Simulation summary

[r2SCAN+rVV10] CsMgFeSe3 [Cmcm]: net moment per formula unit = 0.00 μB
[vdW-DF-C09] CdCl2-type NiCl2 [R-3m] (remark: other calculations of this phase find no net moment): magnetic moment = 2.00 μB/formula unit